Calculated properties

Q: What does MACE-MPA-0 (machine-learned potential) give for aluminum arsenate [I-4]?
A: The cell volume (12 atoms) is 211.2 Å³.

Q: What does r2SCAN meta-GGA give for N3Ti4Zn2 [P-3m1]?
A: The cell volume (Z = 1) is 104.8 Å³ and the volume per atom is 11.64 Å³.